At the r²SCAN+rVV10 level, a random solid solution of CuₓAg₁₋ₓAlTe₂ (x = 0.125) in I-42d, No. 122 shows a mixing energy of 3.0 meV/atom, an interaction parameter of 0.108 eV per shared site, a density of 5.35 g/cm³ and a volume above Vegard's law of 0.0 %.

According to r²SCAN, a random solid solution of Ti₃.₆₆₇V₁.₃₃₃Se₄ in I4/m, No. 87 has a mixing energy of 15.3 meV/atom, an interaction parameter of 0.141 eV per shared site, a net spin moment of 0.00 μB/atom, a density of 5.70 g/cm³ and a volume above Vegard's law of -1.9 %.